Calculated properties

According to r2SCAN meta-GGA, AgBa3F7 (space group Cmcm) has an electron DOS mass mde of 0.62 m0, an effective density of states at the conduction band edge at room temperature of 1.2e+19 cm⁻³, an energy offset of the second conduction band from the first of 1.79 eV, an effective hole mass of 5.2 m0, a hole DOS mass mdh of 11 m0 and a valence band effective density of states Nv at room temperature of 9.1e+20 cm⁻³.
At the r2SCAN meta-GGA level, AlP(110) contacted by VNi3 shows a specific interfacial energy of 0.81 J m⁻².